{"formula": "LaOF(100)/ZnWO4(110) interface", "xc": "r²SCAN+rVV10 with HSE06 band edges", "valence offset (film less substrate) [eV]": 1.06, "conduction offset (film less substrate) [eV]": 3.11}
{"formula": "Ca2PbZrSi2O10", "sg": "P-1, No. 2", "xc": "DFT-HSE06", "calculated band gap [eV]": 4.11}